Formula; Space group; Functional; Remark; Total spin moment [μB per formula unit]
MnO4Rh2; Fd-3m, #227; r2SCAN+rVV10; -; 0.00
B3BiS6; Pa-3, #205; r2SCAN+rVV10; -; 0.00
MnPb4Se4Te; I-4, #82; DFT-LDA; another spin order may be lower; 4.99
YIr2O6; P-31m; DFT (r2SCAN); not the ground state; 3.00
AlRu3Sb4; P-4n2, #118; r2SCAN+rVV10; -; 0.00
silver iodide-IV; -; r2SCAN+D4; -; 0.00
AgCl6Cs2Rh; Fm-3m, #225; DFT (r2SCAN); -; 0.00
BiKTe2; R-3m, #166; rev-vdW-DF2; -; 0.00
I2Mg2Se; P-3m1, #164; r2SCAN+rVV10; -; 0.00
Ru16Si15Sn; Fm-3m, #225; DFT (r2SCAN); -; 0.00
FeIr3; Pm-3m, #221; DFT (r2SCAN); -; 0.00
F4Na3O2V; P1, #1; r2SCAN+rVV10; -; 0.00
Mn2Fe2Pd3Ni; F222; hybrid DFT (HSE06); another spin order may be lower; 16.69
Al5FeZr; P4/mmm, #123; DFT (r2SCAN); -; 0.00
BiFeI; Pmn2_1, #31; DFT (PBE); another spin order may be lower; 2.19
La2Be2TiO7; P-421m; hybrid DFT (HSE06); -; 0.00